compound & symmetry & case & method & result \\
\hline
SrBe2PAs & I4mm & - & PBEsol on HSE06 bands with spin–orbit coupling & isotropically averaged electron mobility μ$_e$ at 300 K 54.71 cm2/V·s; μ$_e$ in the basal plane at 300 K 69.67 cm2/V·s; μ$_n$ (∥ c, T = 300 K) 24.80 cm2/V·s; p-type carrier mobility at 300 K (orientational average) 85.36 cm2/V·s; 300 K ab-plane hole mobility μ$_h$ 114.8 cm2/V·s; c-axis hole mobility at 300 K 26.52 cm2/V·s \\
Sr6AlMo3O14 & C2 & - & r2SCAN+U shifted to the HSE06 gap & refractive index at 589 nm for light polarized at 44° to a 1.05; real part of the refractive index for E ∥ b at 589 nm 1.26; index of refraction at 589 nm for light polarized 43° from the c-axis 2.88 \\
triclinic UBa$_2$Na$_2$O$_2$S$_4$ & P-1 & - & r²SCAN & Fröhlich polaron coupling constant for holes 4.69; stabilisation energy of the hole polaron 151 meV; average ħω_LO 30 meV \\
orthorhombic InAg$_2$SrGe & Imm2 & (1 0 3) slab, outermost layer half a layer of In, subsurface Ge & r²SCAN & E$_{vac}$ − E$_F$ 3.44 eV \\